Computed values

According to r2SCAN + spin-orbit coupling, valence-band holes in Rb2S3 in Cmc2_1 has a Seebeck coefficient at 300 K (doping 1e+18 per cm³) of 697 μV/K, a Seebeck coefficient at 300 K (doping 1e+19 per cm³) of 498 μV/K, a Seebeck coefficient at 300 K (doping 1e+20 per cm³) of 301 μV/K and a Seebeck coefficient at 300 K (doping 1e+21 per cm³) of 110 μV/K.

At the HSE06 + spin-orbit coupling level, valence-band holes in Hf3PN6 in Cmc2_1 shows a Seebeck coefficient at 300 K (doping 1e+18 per cm³) of 1 μV/K, a Seebeck coefficient at 300 K (doping 1e+19 per cm³) of 1 μV/K, a Seebeck coefficient at 300 K (doping 1e+20 per cm³) of 2 μV/K and a Seebeck coefficient at 300 K (doping 1e+21 per cm³) of 1 μV/K.

According to HSE06 + spin-orbit coupling, electrons in MgCdS2 in P3m1 has a Seebeck coefficient at 300 K (doping 1e+18 per cm³) of -302 μV/K, a Seebeck coefficient at 300 K (doping 1e+19 per cm³) of -127 μV/K and a Seebeck coefficient at 300 K (doping 1e+20 per cm³) of -33 μV/K.

At the HSE06 + spin-orbit coupling level, valence-band holes in zinkosite (ZnSO4) shows a Seebeck coefficient at 300 K (doping 1e+18 per cm³) of 688 μV/K, a Seebeck coefficient at 300 K (doping 1e+19 per cm³) of 490 μV/K, a Seebeck coefficient at 300 K (doping 1e+20 per cm³) of 293 μV/K and a Seebeck coefficient at 300 K (doping 1e+21 per cm³) of 115 μV/K.